Calculated properties

formula, symmetry, method, remark, result
matlockite-type bismuth oxyiodide, -, optB86b-vdW, -, net magnetisation 0.00 μB per formula unit
Ca1 O6 Si2 V1, "C2/c, monoclinic", r2SCAN+U, -, M_tot per f.u. 0.00 Bohr magnetons
Co2 Re1 Sn1, "Fm-3m, cubic", r2SCAN meta-GGA, -, magnetic moment 4.98 μB/formula unit
CsCl-type ThBi, -, r2SCAN meta-GGA, -, net moment 0.8 μB/formula unit
As1 Hf4 Te3, "P-6m2, hexagonal", r2SCAN meta-GGA, -, total magnetic moment per formula unit 0.00 μB
Al1 Ni2 Pd2, "I4/mmm, tetragonal", SCAN+rVV10, another spin order may be lower, total magnetic moment 1.34 μB/formula unit
Ba2 Ni1 O4, "I4/mmm, tetragonal", r2SCAN+U, -, net magnetic moment 0.00 μB per formula unit
LiY7Si8, Pmmn, r2SCAN meta-GGA, -, total spin moment 0.00 μB per formula unit
Fe3Cr5O12, R3, r2SCAN meta-GGA, -, total magnetic moment 2.0 μB per formula unit
CaBe2Ge2, P-3m1, r2SCAN meta-GGA, -, magnetic moment per formula unit 0.00 μB
Cu2 Ir1 O5 Sr2, "P2/m, monoclinic", r2SCAN meta-GGA, the magnetic order is undecided, magnetic moment per formula unit 1.0 μB
Ba3 O26 Si4 Ta6, "P-62m, hexagonal", r2SCAN meta-GGA, -, magnetic moment per formula unit 0.00 μB